Calculated properties

Within GGA-PBEsol, CdVF6 (Fm-3m) (no spin) is found to have an energy relative to the solution obtained from ferromagnetic initial spins of 240.2 meV per V atom.